Simulation summary

Q: What does r2SCAN give for Nd2Ni12P7 (space group P-6) (remark: metallic, and in good metals electrons carry most of the heat)?
A: The Pugh's ductility index (B/G) is 2.26, the longitudinal acoustic velocity is 6.07 km/s, the shear wave velocity is 3.20 km/s, the average acoustic velocity is 3.58 km/s, the Debye temperature θD is 458 K and the minimum lattice thermal conductivity κ_min is 1.3 W/mK.